Computed values

Within r2SCAN+rVV10, rock salt BaO is found to have a unit cell volume (8 atoms) of 168.0 Å³.

In₂Sc₃YN₆ in #156 was studied in hybrid DFT (HSE06), where its cell volume equals 146.6 Å³ and its number of atoms in the cell equals 12.